Computed values

formula & space group & method & remark & result \\
\hline
monoclinic NaPaBr$_{4}$ & C2/m & r2SCAN+rVV10 & - & net moment 2.00 μB/formula unit \\
tetragonal Pd$_{6}$AuBi & P4/mmm & r2SCAN+rVV10 & - & net magnetic moment 0.00 μB/formula unit \\
NpMn2 & Fd-3m & PBEsol+SOC & doubtful & total magnetic moment per formula unit 0.47 μB \\
alpha-NdB$_{3}$O$_{6}$ & - & GGA-PBEsol & other calculations of this phase find no net moment & net magnetic moment 3.0 μB per formula unit \\
ScZrMo2C4 & P-3m1 & GGA-PBEsol & - & magnetic moment 0.00 μB per formula unit \\
orthorhombic Ba$_{3}$MoS$_{6}$ & Cmc2$_{1}$ & r²SCAN & - & net moment 0.00 μB/formula unit \\
rhombohedral NaTaH$_{4}$ & R$\bar{3}$m & r²SCAN & - & net magnetic moment per formula unit 0.00 μB \\
NdTiSbO6 & P-1 & r²SCAN & 4f moments left out & net moment per formula unit 0.00 μB \\